DFT results

At the vdW-DF2 level, AsKLi2 (R-3m) shows a conventional cell volume (hexagonal axes) of 297.5 Å³ and a number of formula units Z of 3.

At the HSE03 level, AgCoGaZn (F-43m) shows a conventional cell volume (16 atoms) of 237.2 Å³ and a volume per atom of 14.82 Å³.